Task: estimate the r2SCAN result for a disordered solid solution of Co$_2$Mn$_{0.25}$Zr$_{0.75}$Sn [#225].
Answer: mean sizes of spin moments in atomic spheres (Co) 1.16 μB, mean sizes of spin moments in atomic spheres (Zr) 0.18 μB and mean sizes of spin moments in atomic spheres (Mn) 3.60 μB

Task: estimate the r²SCAN+U result for a disordered solid solution of Zn$_{0.25}$Mg$_{0.75}$V$_2$O$_4$ [#88].
Answer: mean sizes of spin moments in atomic spheres (V) 1.50 μB

Task: estimate the r2SCAN result for a random alloy of Ni3Si0.75Ga0.25 [Pm-3m].
Answer: mean sizes of spin moments in atomic spheres (Ni) 0.16 μB

Task: estimate the r2SCAN result for a disordered solid solution of La$_2$Cu$_{0.5}$Pd$_{0.5}$O$_4$ [#139].
Answer: mean sizes of spin moments in atomic spheres (Cu) 0.49 μB

Task: estimate the r2SCAN result for a disordered solid solution of Mo$_{0.5}$Cr$_{0.5}$P$_4$ [#15].
Answer: mean sizes of spin moments in atomic spheres (Cr) 1.16 μB and mean sizes of spin moments in atomic spheres (Mo) 0.16 μB

Task: estimate the r²SCAN+rVV10 result for a disordered solid solution of (Bi$_{0.9585}$Eu$_{0.0415}$)$_2$Te$_3$ [#166].
Answer: mean sizes of spin moments in atomic spheres (Eu) 6.64 μB

Q: What does r²SCAN+U give for a disordered solid solution of ZnVCrO$_4$ [#88]?
A: The mean sizes of spin moments in atomic spheres (Cr) is 2.42 μB and the mean sizes of spin moments in atomic spheres (V) is 1.51 μB.